First-principles data

r²SCAN+D3(BJ) gives monoclinic Ca4H6BrCl in C2/m (+1.5% biaxial strain in the (010) plane) a lowest optical phonon at the zone centre (negative if imaginary) of 97.30 cm⁻¹, a mean electronic relative permittivity of 4.267 and a long-wavelength refractive index (mean over directions) of 2.066.